Calculated properties

Compound & Symmetry & Functional & Result \\
\hline
NbPBr & P-6m2 & PBE+D3(BJ) & cell volume (12 atoms) 236.3 Å³; volume per atom 19.69 Å³ \\
LiGe$_2$As$_3$ & Cc & r²SCAN+D4 & cell volume 542.2 Å³; number of atoms in the cell 24 \\
Sr2TiPbO6 & P4/mmm & PBEsol & cell volume 134.9 Å³; number of atoms in the cell 10; volume per atom 13.49 Å³ \\
MgPb$_3$Se$_3$Te & Pmm2 & SCAN & cell volume 228.0 Å³; number of formula units Z 1 \\
hcp Re & - & r²SCAN0 & cell volume 28.82 Å³; number of atoms in the cell 2 \\
ZrV$_5$Ga$_2$N$_2$ & Amm2 & vdW-DF3-opt1 & cell volume 248.5 Å³; number of formula units Z 2 \\
COS & R3m & LDA & cell volume (hexagonal axes, 9 atoms) 160.1 Å³ \\
CsCl-type MgRh & Pm$\bar{3}$m & r²SCAN+rVV10 & cell volume 29.22 Å³; number of formula units Z 1 \\